Calculated properties

ruthenium tetroxide (#15), -2% equibiaxial strain in (100) by G0W0+BSE => energy of the first bright exciton 3.740 eV